Simulation summary

Calculations on rock-salt LiI with r2SCANh yield a unit cell volume (8 atoms) of 218.1 Å³.
Calculations on cubic Rb3N (Pm-3m) with TM yield a volume of the conventional unit cell (Z = 1) of 202.4 Å³.
Calculations on orthorhombic VCr3B2 (Fmm2) with LDA yield a conventional cell volume of 219.6 Å³ and a number of atoms in the cell of 24.
With PET-OMAD-S (machine-learned potential), we obtain for monoclinic YGaInN3 (Cm) a cell volume (Z = 4) of 351.9 Å³.
With optB88-vdW, we obtain for trigonal W3MoS7Se (P3m1) a volume of the unit cell of 225.9 Å³ and a number of formula units Z of 1.
Calculations on triclinic Zr8Mo4SbO20(PO4)7 (P1) with HSE yield a unit-cell volume (68 atoms) of 1096 Å³.
Calculations on monoclinic Bi6S2Se3Te4 (Cm) with PBE+D3 yield a unit cell volume of 932.7 Å³, a number of atoms in the cell of 30 and a volume per atom of 31.09 Å³.
With PET-OMAD-S (machine-learned potential), we obtain for tetragonal BaInAl (I4/mmm) a volume of the unit cell of 367.3 Å³, a number of formula units Z of 4 and a volume per atom of 30.61 Å³.